{"compound": "Ca2Rh6B", "space_group": "Fm-3m, cubic", "method": "r²SCAN", "DOS at E_F [per eV per atom]": 0.64}